First-principles data

According to DFT (r2SCAN), stannite SnZnAg2S4 has a cell volume V of 366.6 Å³ and a number of atoms in the cell of 16.
At the DFT (r2SCAN) level, tetragonal In4GaAs2Sb3 in I-4m2 shows a cell volume V of 623.7 Å³, a number of formula units Z of 2 and a volume per atom of 31.19 Å³.